With r2SCAN+rVV10, we obtain for recoil-free γ-ray resonance absorption by neptunium-237 in Tl₂LaNpSe₄ in P2/m, No. 10 an isomeric shift of Np referred to NpAl₂ of 23 mm/s.

With r2SCAN+rVV10, we obtain for recoil-free γ-ray resonance absorption by neptunium-237 in Cs₄La₃NpS₈ in R3̄m, No. 166 an isomeric shift of Np referred to NpAl₂ of 23 mm/s.

Calculations on the 237Np Mössbauer spectrum of EuNpO4 in C2/c with r2SCAN yield an isomeric shift of Np referred to NpAl₂ of -30 mm/s.

Calculations on recoil-free γ-ray resonance absorption by neptunium-237 in Na₃NpO₄(OH)₂·6H₂O in C2/c, No. 15 with r2SCAN+rVV10 yield an isomeric shift of Np referred to NpAl₂ of -80 mm/s, a Mössbauer quadrupole coupling of neptunium of -139.23 mm/s, a V_zz at the Np nucleus of -71.2 ×10²¹ V/m² and an asymmetry parameter of the electric field gradient at Np of 0.47.